formula & space group & method & m$_e$* [m_0] \\
\hline
TlSmMo$_2$O$_8$ (thallium samarium molybdenum oxide) & P4/nnc & r²SCAN & 1.50 \\